With PBE0, we obtain for a pair made of B replacing Mg and Li replacing Mg in MgO (magnesia) (remark: at or just beyond a band edge in HSE06) a transition level above valence band (-1/-2) of 6.94 eV and a transition level below conduction band (-1/-2) of 0.34 eV.
With r2SCAN meta-GGA, we obtain for Mo4Nb5Ti2 (C2/m) a reflectance (450 nm) of 57 %, a reflectance (550 nm) of 59 %, a reflectance (633 nm) of 62 % and a reflectance (650 nm) of 62 %.
Calculations on AlBiTeO6 (P312) with r2SCAN meta-GGA yield a rms displacement along one axis at 0 K (Bi) of 0.031 Å, a rms displacement along one axis at 0 K (Al) of 0.044 Å, a rms displacement along one axis at 0 K (Te) of 0.028 Å and a rms displacement along one axis at 0 K (O) of 0.054 Å.
With r2SCAN meta-GGA, we obtain for TiZr3Mg2C2 (P3m1) a field gradient Vzz (Ti) of 2.72 ×10²¹ V/m², a field gradient's asymmetry (Ti) of 0.00, a quadrupole coupling size (Ti) of 16.2 MHz and a highest NQR line (Ti) of 3.48 MHz.
Calculations on a Te monovacancy in GaInCu2Te2Se2 (C2) with r2SCAN+rVV10 with HSE06 band edges (remark: further charges may be stable) yield a unpaired electrons (charge +2) of 0.00, a unpaired electrons (charge -1) of 1 and a unpaired electrons (charge -2) of 0.00.
Calculations on GaZn2NiBa (P4/mmm) with r2SCAN meta-GGA yield a nearest neighbours (Ni–Ga) of 2.31 Å, a nearest neighbours (Ni–Zn) of 2.38 Å and a nearest neighbours (Ba–Zn) of 3.32 Å.
Calculations on KPO2F2 (potassium difluorophosphate) (Pnma) with r2SCAN meta-GGA yield a strongest infrared line of 1311 cm-1, a strongest infrared line's intensity of 578 km/mol, a total infrared intensity of 1791 km/mol and a highest polar longitudinal frequency of 1369 cm-1.
Calculations on RbFrTe2 (Pnma) with r2SCAN+rVV10 yield an energy above hull of 42 meV/atom, a density of 4.60 g/cm³ and a formation energy with spin-orbit coupling of -0.989 eV/atom.
With r2SCAN+rVV10, we obtain for cubic SrTiO3 (100) with a tetragonal YSi2 (001) overlayer a shortest distance across of 1.83 Å and an interface dipole of 0.23 eV.
With r2SCAN meta-GGA, we obtain for IrNb (Pmma) a shear modulus of 92.7 GPa, a Young's modulus of 250 GPa, a Poisson ratio of 0.35, a density of 14.9 g/cm³, a hydrostatic bulk modulus of 272 GPa and a universal anisotropy index of 0.53. In experiments on IrNb (L1_0, P4/mmm), the Young's modulus is 268 GPa and the density is 15.2 g/cm³. In experiments on IrNb (CuAu type, P4/mmm), the bulk modulus is 301 GPa.
Calculations on ZnFrAs(11-20) (P-6m2) (6.4 Å thick film) with r2SCAN+SOC (remark: doubtful: it includes the strain energy of another functional's geometry) yield a surface energy of 0.32 J/m².
With HSE06 with spin-orbit coupling, we obtain for W3MoSe8 (P-6m2) an excess of the least direct gap over the band gap by HSE06 with spin-orbit coupling of 0.03 eV and a narrowing of HSE06's band gap by spin-orbit coupling of 0.09 eV.
With HSE06 hybrid DFT, we obtain for Cr3Ca8N8 (C2/m) a calculated gap of one spin of 2.72 eV.
Calculations on double perovskite MoMnBa2O6 (Fm-3m) with r2SCAN+U yield a mean Bader charge (Ba) of 1.61 e, a mean Bader charge (Mn) of 1.57 e, a mean Bader charge (Mo) of 2.88 e and a mean Bader charge (O) of -1.28 e.
Calculations on amorphous AlBON (31.7 at.% Al, 12.3 at.% B, 35.8 at.% O and 20.1 at.% N) with r2SCAN+rVV10 (remark: a learned potential made the glass) yield an electronic dielectric constant of 3.22 and a static dielectric constant of 8.19.
Calculations on rhombohedral bismuth(III) telluride with r2SCAN+D4 yield a barrier to sliding of 2.35 meV/Å² and a barrier to sliding, at the harder gap if there are two of 2.35 meV/Å².
With r2SCAN+rVV10, we obtain for NbScSr2O6(111) (P21/c) a surface energy of 1.55 J/m².
Calculations on Cu vacancy in Cu2HgSiTe3Se (Cm) (in the growth that favours it most) with r2SCAN+rVV10 with HSE06 band edges yield a formation energy with Fermi level at valence band top (charge 0) of 0.41 eV and a formation energy with Fermi level at valence band top (charge -1) of 0.43 eV.
Calculations on MoNb15 (Cmmm) with r2SCAN meta-GGA yield a calculated band gap of 0.00 eV.
With r2SCAN meta-GGA, we obtain for Rh2Mg2P (P4/mbm) an interband ε2 (0.5 eV) of 36, an interband ε2 (0.75 eV) of 25, an interband ε2 (1 eV) of 20, an interband ε2 (1.25 eV) of 14, an interband ε2 (1.5 eV) of 9.8 and an interband ε2 (2 eV) of 16.
With r2SCAN+U, we obtain for MoNbMnO6 (P42nm) an energy above hull of 52 meV/atom and a density of 5.42 g/cm³.
Calculations on vanadium replacing In in Mo2InBi3O12 (C2/c) (under the most favorable growth conditions for the defect) with r2SCAN with HSE06 band edges yield a formation energy with Fermi level at valence band top (charge +2) of -3.91 eV, a formation energy with Fermi level at valence band top (charge +1) of -1.83 eV and a formation energy with Fermi level at valence band top (charge 0) of 0.51 eV.
Calculations on HfZrSn2O6 (Pc) with r2SCAN+rVV10 yield a calculated band gap of 2.31 eV.
Calculations on Au3Pd2Ti (P21/m) with r2SCAN meta-GGA yield an interband ε2 (3 eV) of 21 and an interband ε2 (5 eV) of 6.2.